PET-OMAD-S (machine-learned potential) run on Pb2CaMoO6 (Fm-3m) finished: unit cell volume (Z = 4) = 561.6 Å³
r2SCAN run on BaCuP (P-6m2) finished: cell volume (3 atoms) = 69.69 Å³
optPBE-vdW run on Se₂Te (C2, #5) (remark: doubtful: it relaxed to a cell whose proportions differ from the given one's by over 8%) finished: cell volume (6 atoms) = 180.0 Å³
PBEsol run on MgTi₂Mo (P4/mmm, #123) finished: conventional cell volume (Z = 1) = 69.12 Å³
PET-MAD-S 1.6 (machine-learned potential) run on K2SnBr3I3 (Fmm2) finished: volume of the unit cell = 1366 Å³, number of formula units Z = 4
HSE06 run on Ca₆TiO₈ (Fm-3m, #225) finished: cell volume (60 atoms) = 835.8 Å³
PET-OMat-S (machine-learned potential) run on SrZrO3 (P4mm) finished: unit-cell volume (Z = 1) = 73.15 Å³, volume per atom = 14.63 Å³
GFN1-xTB (tight binding) run on SnSi₆C₇ (I-4m2, #119) finished: volume of the conventional unit cell = 323.4 Å³, number of formula units Z = 2
r2SCAN+rVV10 run on KPrSiS₄ (P2₁, #4) finished: unit cell volume (14 atoms) = 352.5 Å³
r2SCAN run on ZnAlAsSe (R3m) finished: volume of the unit cell (hexagonal axes) = 273.4 Å³, number of formula units Z = 3, volume per atom = 22.78 Å³
PBE run on westerveldite (iron arsenide) finished: unit cell volume = 108.3 Å³, number of atoms in the cell = 8
PBE run on TiVSi4 (Pm) finished: unit-cell volume (6 atoms) = 82.34 Å³, volume per atom = 13.72 Å³